formula & symmetry & theory & AgHg$_{2}$InS$_{4}$–AgHg$_{2}$InSe$_{4}$ mixing energy (I-42m endmembers as reference) [meV/atom] \\
\hline
InHg$_{2}$AgSe$_{3}$S & Cm & r2SCAN+SOC & 1.690 \\